At the DFT (PBEsol) level, Ta2WMoAl12 in Pmmm shows a unit-cell volume of 243.7 Å³, a number of formula units Z of 1 and a volume per atom of 15.23 Å³. According to HSEsol, Ga2CS in I-42d, no. 122 has a unit-cell volume of 246.9 Å³, a number of formula units Z of 4 and a volume per atom of 15.43 Å³. According to PET-OMat-S (machine-learned potential), Y4Cd4Al3Ga in Imm2, no. 44 has a unit-cell volume (24 atoms) of 549.3 Å³. At the r2SCAN meta-GGA level, MgF2 in Pa-3 shows a unit-cell volume (Z = 4) of 120.2 Å³ and a volume per atom of 10.02 Å³. According to r2SCAN meta-GGA, La2BiSbO8 in C2, no. 5 has a unit-cell volume of 345.7 Å³, a number of atoms in the cell of 24 and a volume per atom of 14.41 Å³. According to SevenNet-0 (machine-learned potential), V2Fe2BiSb in P-4m2, no. 115 has a unit-cell volume of 102.2 Å³ and a number of atoms in the cell of 6. According to r2SCAN meta-GGA, W3MoAl in C2/m has a unit-cell volume (20 atoms) of 312.0 Å³ and a volume per atom of 15.60 Å³. At the DFT (PBEsol) level, B31 NiSi shows a unit-cell volume (Z = 4) of 94.46 Å³ and a volume per atom of 11.81 Å³. At the DFT (PBEsol) level, Zr5Pb3O in P6_3/mcm, no. 193 shows a unit-cell volume of 359.5 Å³ and a number of atoms in the cell of 18. According to rVV10, colquiriite-type LiSrAlF6 has a unit-cell volume (Z = 2) of 232.9 Å³. According to CHGNet 0.3.0 (machine-learned potential), VP in I4_1md, no. 109 has a unit-cell volume (Z = 4) of 106.0 Å³. According to r2SCAN+U, MgMnTi2O6 in R-3, no. 148 has a unit-cell volume (hexagonal axes, Z = 6) of 635.4 Å³. At the r2SCAN meta-GGA level, CaPd3Si2 in C2/m shows a unit-cell volume (Z = 6) of 604.4 Å³. According to HSEsol, SrCuBi in Cmcm, no. 63 has a unit-cell volume of 322.3 Å³, a number of formula units Z of 4 and a volume per atom of 26.86 Å³. According to SevenNet-l3i5 (machine-learned potential), Nb2Ni2GeSi3 in Pm, no. 6 (remark: doubtful: it relaxed to a cell whose proportions differ from the given one's by over 8%) has a unit-cell volume of 118.5 Å³ and a number of atoms in the cell of 8. At the DFT (PBE) level, Sr2ZrSnO6 in P4/mmm, no. 123 shows a unit-cell volume of 142.3 Å³, a number of formula units Z of 1 and a volume per atom of 14.23 Å³.